PET-OMat-S+D3(BJ) (machine-learned potential) predicts that Mg4HgSeTe4 (I-4) has a cell volume of 635.9 Å³ and a number of atoms in the cell of 20.